Simulation summary

r2SCAN meta-GGA predicts that CaNiSb [#198] has a conventional cell volume (12 atoms) of 277.3 Å³.
PET-OMAD-S (machine-learned potential) predicts that PtAg [#141] has a unit-cell volume (8 atoms) of 125.6 Å³.